Task: estimate the DFT-r2SCAN result for SbTe2 (P-3m1, trigonal).
Answer: net transport spin polarization along the majority-spin direction 0.00 %, ωp,min over all directions 6.94 eV, largest principal plasma frequency 8.13 eV, resistivity × mean free path (ρλ) 10.1 10⁻¹⁶ Ω m², minimum ρλ over the transport axes 8.6 10⁻¹⁶ Ω m² and ρ × λ (worst-case axis) 11.0 10⁻¹⁶ Ω m²